MgScCo2Ni2 (Imm2) by PBEsol -> energy of mixing from MgScNi4 and MgScCo4 in the F-43m structure 20.02 meV/atom, Poisson's ratio (Hill average) 0.285, longitudinal speed of sound in a polycrystal 6.167 km/s, transverse speed of sound in a polycrystal 3.384 km/s, elastic Debye temperature 479.7 K